Q: What does DFT-r2SCAN give for Nb4ZnGaC2 in No. 187?
A: The formation enthalpy is -0.52 eV/atom.

Q: What does DFT-PBE give for CrHf2O6 in No. 136?
A: The formation enthalpy is -2.83 eV/atom.

Task: estimate the DFT-HSE06 result for Ba2NiRhO6 in No. 225.
Answer: formation enthalpy -1.65 eV/atom

Task: estimate the DFT-r2SCAN result for orthorhombic perovskite yttrium cobaltite.
Answer: formation enthalpy -2.61 eV/atom

Task: estimate the r2SCAN+rVV10 result for Cs2PbO2F2 in No. 139.
Answer: formation enthalpy -2.05 eV/atom

Task: estimate the r2SCAN+rVV10 result for GaAlHfS5 in No. 164.
Answer: formation enthalpy -1.31 eV/atom

Task: estimate the r2SCAN+rVV10 result for KPdGe2 in No. 166.
Answer: formation enthalpy -0.27 eV/atom

Task: estimate the DFT-PBEsol result for ScAl2B4 in Immm.
Answer: formation enthalpy -0.45 eV/atom